Simulation summary

TlSmTe2 (R-3m, No. 166) | r2SCAN+rVV10 | S_vib(50 K) 47.2 J/(mol K) | S_vib(100 K) 100.8 J/(mol K) | S_vib(200 K) 165.6 J/(mol K) | S_vib(298 K) 204.4 J/(mol K) | S_vib(600 K) 273.6 J/(mol K) | S_vib(1000 K) 324.4 J/(mol K)